ensemble Monte Carlo (on r²SCAN's valleys corrected by HSE06, with an input set by hand) run on GeS2 (germanium disulfide) [No. 36], bands: hse06, direction: fastest, kelvin: 300, field: 100, length: 50, deformation: 1.41 (remark: with an input chosen by hand, with couplings borrowed from higher states) finished: electron peak velocity v_peak = 1.29 10⁷ cm/s, field required for 90% of maximum electron velocity = 110 kV/cm, electron drift velocity reduction from E_peak to 2E_peak = 9 %, drift velocity of electrons in an electric field of 100 kV/cm = 1.14 10⁷ cm/s, average carrier energy for electrons under a 100 kV/cm applied field = 0.086 eV, average electron velocity over the first 50 nm at 100 kV/cm = 1.13 10⁷ cm/s